Crystal	Space group	Functional	Product of resistivity and electron mean free path along the least favourable axis [×10⁻¹⁶ Ω m²]
Zr6Ti12O	R-3m	r2SCAN	22.4